Simulation summary

According to DFT-r2SCAN, Ba2Pd4AuSb3 (P-4m2) has an interband ε2 (0.5 eV) of 45, an interband ε2 (0.75 eV) of 33, an interband ε2 (1 eV) of 22, an interband ε2 (1.25 eV) of 14, an interband ε2 (1.5 eV) of 12 and an interband ε2 (2 eV) of 10. According to DFT-r2SCAN, Sc6FeGe2 (P-62m) has an interband ε2 (3 eV) of 11 and an interband ε2 (5 eV) of 8.0. According to DFT-r2SCAN, Ti3Au4Al2 (P-3m1) has an interband ε2 (3 eV) of 17 and an interband ε2 (5 eV) of 9.9. At the DFT-r2SCAN level, TiNbCu2Sn4 (P4mm) shows an interband ε2 (0.5 eV) of 50, an interband ε2 (0.75 eV) of 29, an interband ε2 (1 eV) of 25, an interband ε2 (1.25 eV) of 29, an interband ε2 (1.5 eV) of 33 and an interband ε2 (2 eV) of 32. At the DFT-r2SCAN level, La5Sn3I (P6_3/mcm) shows an interband ε2 (0.5 eV) of 19, an interband ε2 (0.75 eV) of 20, an interband ε2 (1 eV) of 25, an interband ε2 (1.25 eV) of 20, an interband ε2 (1.5 eV) of 17 and an interband ε2 (2 eV) of 15.